Simulation summary

formula; space group; functional; DOS at EF [per eV per atom]
Ca2CoFeO6; P-1; r2SCAN+U; 0.039
PdRhScY; F-43m, no. 216; DFT-r2SCAN; 0.53
MnNi9Si2; P4/mmm, no. 123; DFT-r2SCAN; 0.64
Ag2La; Cmcm, no. 63; DFT-r2SCAN; 0.56
Sc2Sn4Ti3; P21/c, no. 14; DFT-r2SCAN; 0.51
divanadium phosphide; P-62m, no. 189; DFT-r2SCAN; 0.35
Cl8Cr3Li; R-3m, no. 166; r2SCAN+U+rVV10; 0.76
NiZn3; Pm-3m, no. 221; DFT-r2SCAN; 0.34